* BaCaRe2N4 in P4/mmm, tetragonal: r2SCAN K0 145 GPa
* CsRbP3 in Fmmm: r2SCAN volume per atom 34.4 Å^3/atom
* KZrSe2 in P6_3/mmc, hexagonal: r2SCAN+rVV10 ρ 4.79 g/cm³, E_hull (compound itself excluded from the hull) 10 meV per atom, atomization energy per atom 4.66 eV per atom, N(EF) 0.33 per eV per atom
* CaFeCoAs2 in I-4m2, tetragonal: PBE cell parameter a 3.885 Å, unit-cell parameter c 11.17 Å, ρ 6.002 g/cm³, ⟨dNN⟩ 2.481 Å
* Zr2CBr2 MXene: rev-vdW-DF2 volume per atom 20.0 Å^3/atom
* Rb2Pt3Te4 in Fmmm, orthorhombic: HSE06 theoretical smallest direct gap 1.62 eV
* 3R-LaCuO2: r2SCAN high-frequency dielectric constant 4.57, lowest optical phonon frequency at Γ 115 1/cm, maximum zone-center phonon frequency with LO-TO splitting 700 1/cm
* Hf2ZrC2N in P-3m1: PBEsol lowest ω_opt(Γ) (< 0 if imaginary) 103.0 1/cm, basal-plane resistivity due to electron-phonon scattering at room temperature 9.059 μΩ·cm, e-ph resistivity at room temperature (I ∥ c) 15.53 μΩ·cm, e-ph coupling constant 0.283, electron MFP at room temperature 15.54 nm